Simulation summary

KNi2Sb2P2 [Immm], +1.5% shear strain between [010] and [001] by PET-MAD-S 1.6 (machine-learned potential) => strain energy 0.239 meV/atom, τ 0.239 GPa
TaIrSi (tantalum iridium silicide) [F-43m], (001) biaxial strain, ε = -2.25% by PET-MAD-S 1.6 (machine-learned potential) => strain energy 16.27 meV/atom, average in-plane stress (tensile positive) -6.616 GPa